Computed values

1. Ti5Re24 [I-43m]: r2SCAN ħω_p (intraband, unscreened) 1.69 eV, αs (opaque sample) 38 %, luminous transmittance of a 10 nm thick film 11 %, average interband ε₂ between 800 and 2500 nm 51
2. Zr5CoBi3 [#193]: r2SCAN unsigned quadrupole coupling constant (QCC) of Bi 203 MHz, highest Bi NQR frequency 32.5 MHz
3. Cs2NaPCl6 [Fm-3m]: r²SCAN+rVV10 electron band mass 0.58 mₑ
4. CuMg2AlSe4 [#82], carriers: holes: PBEsol, with HSE06's band energies full-matrix-element hole mobility along the axis where it is largest 30 cm²/(V s), ab-plane hole mobility μh for tetragonal, trigonal or hexagonal symmetry 30 cm²/(V s), μh along c (tetragonal, trigonal or hexagonal) 27 cm²/(V s), μW for holes 49 cm²/(V s), hole transport relaxation time τh 23 fs, magnitude of the thermoelectric power α for hole doping of 10¹⁸ cm⁻³ within that model 530 μV K⁻¹